DFT results

* trigonal TaPt2S2Se4 (space group No. 156): rev-vdW-DF2 (remark: doubtful: it includes the strain energy of another functional's geometry) formation energy -0.56 eV/atom
* orthorhombic AuGeTe (space group No. 31), wavelength: 633, thickness: 10: r2SCAN, from the optical spectrum free-carrier plasma frequency ωp 3.85 eV